As1 La1 N1 Ru1 (space group P4/nmm) was studied in r²SCAN, where its daylight through a 10 nm film equals 41 %, its width of hyperbolic range equals 0.06 eV and its mean interband ε2 from 800 to 2500 nm equals 1.2.

Bi2Te2Se in bilayer form was studied in r²SCAN+rVV10 (remark: this method failed a lab check: work of separation), where its work of separation equals 0.292 J/m².

Ba3 Nd1 O9 Ru2 (space group P6_3/mmc) was studied in r²SCAN shifted to the HSE06 gap (remark: 4f levels left out), where its calculated onset above band gap equals 0.27 eV, its onset of direct absorption at 10 per μm equals 1.96 eV, its direct absorption at 589 nm equals 9.9 per μm and its efficiency of an ideal solar cell 0.5 μm thick by direct absorption equals 21.8 %.

La1 Nb7 O12 (space group P2_1/c) was studied in HSE, where its calculated band gap equals 1.21 eV.

O8 Ru3 Ti1 (space group Immm) was studied in r²SCAN, where its nearest neighbours (Ru–O) equals 1.90 Å and its nearest neighbours (Ti–O) equals 1.93 Å.

Within r²SCAN, Zr2TiNi3PdAs4 (space group Pm) is found to have a nearest neighbours (Ni–As) of 2.33 Å, a nearest neighbours (Pd–As) of 2.51 Å, a nearest neighbours (Zr–As) of 2.61 Å and a nearest neighbours (Ti–As) of 2.64 Å.

La3 Mn1 O24 Re1 W5 (space group P1) was studied in r²SCAN, where its energy of formation equals -2.61 eV/atom.

Within SevenNet-l3i5 (machine-learned potential), Y2IrZn (space group P4/mmm) (remark: without LO-TO splitting) is found to have a top optical phonon of 185 cm-1.

A copper-on-vanadium antisite defect in sulvanite-type copper vanadium telluride (space group P-43m) was studied in r²SCAN+rVV10 with HSE06 band edges (remark: further charges may be stable), where its transition level above valence band (-1/-2) equals 0.86 eV and its transition level below conduction band (-1/-2) equals 0.23 eV.

Y5Si3N9 (space group Cmce) was studied in r²SCAN shifted to the HSE06 gap, where its onset of direct absorption at 1 per μm equals 3.47 eV, its calculated onset above band gap equals 0.46 eV, its onset of direct absorption at 10 per μm equals 3.96 eV, its direct absorption at 589 nm equals 0.00 per μm and its efficiency of an ideal solar cell 0.5 μm thick by direct absorption equals 1.7 %.

A (0001) film of HfSi2 (about 11 Å thick) was studied in HSEsol, where its work function equals 3.53 eV.

perovskite YGaO3 was studied in GGA-PBEsol (remark: without LO-TO splitting), where its top optical phonon equals 652 cm-1.